r²SCAN run on Sc₄AlC₂Sb in P6̄m2 finished: optical dielectric constant (real part, 633 nm) = -2.3, imaginary part of the dielectric constant at a wavelength of 633 nm = 13
r²SCAN run on IrPt₃Zn₄ in P4/mmm finished: mean atoms-in-molecules (AIM) basin volume for Ir = 17.8 Å3, mean atoms-in-molecules (AIM) basin volume for Pt = 18.2 Å3, mean atoms-in-molecules (AIM) basin volume for Zn = 10.0 Å3
r²SCAN run on Ti₃Al₅ in P4/mmm finished: DOS(E_F) = 0.61 per eV per atom
r²SCAN run on Ca₂IrCdN in P4/mmm finished: unscreened Drude ħω_p = 4.13 eV, smallest eigenvalue of the unscreened plasma frequency tensor = 4.01 eV, lowest plasmon energy = 8.50 eV, plasmonic figure of merit −ε′/ε″ at 633 nm = 0.64, solar absorptivity of the opaque material = 43 %
HSE06 run on a-Si₀.₄N₀.₄O₀.₂, Mn-for-Si substitution (Mn_Si) (remark: this method missed its lab check in oxides; a learned potential made the glass) finished: standard deviation of the site distribution of vertical levels for the +1 to 0 transition, referenced to the valence band top = 0.22 eV, standard deviation of the site distribution of vertical levels for the 0 to -1 transition, referenced to the valence band top = 0.44 eV, standard deviation of the site distribution of vertical levels for the -1 to 0 transition, referenced to the valence band top = 0.38 eV, standard deviation of the site distribution of vertical levels for the -1 to -2 transition, referenced to the valence band top = 0.52 eV, standard deviation of the site distribution of vertical levels for the -2 to -1 transition, referenced to the valence band top = 0.32 eV
r2SCAN with HSE06 band edges run on coesite (silicon dioxide), Al-for-Si substitution (Al_Si), Wyckoff site 8f, x = 0.22, y = 0.41, z = 0.46, optimal growth conditions for forming this defect (remark: further charges may be stable) finished: E_f(q = +2, E_F = E_VBM) = 2.32 eV, E_f(q = 0, E_F = E_VBM) = 1.78 eV, E_f(q = -1, E_F = E_VBM) = 4.12 eV
r²SCAN run on Sr₂PdH₄ in Pnma finished: mean atoms-in-molecules (AIM) basin volume for Sr = 19.3 Å3, mean atoms-in-molecules (AIM) basin volume for Pd = 23.9 Å3, mean atoms-in-molecules (AIM) basin volume for H = 9.7 Å3
r²SCAN run on BaLa2Sc2O7 in P42/mnm finished: La quadrupolar coupling constant C_Q (absolute value) = 46.9 MHz, highest La NQR frequency = 9.01 MHz, zz component of the Sc electric-field-gradient tensor in its principal axis system = 2.53 ×10²¹ V/m², EFG asymmetry (Sc) = 0.34, Sc quadrupolar coupling constant C_Q (absolute value) = 13.5 MHz, highest Sc NQR frequency = 2.85 MHz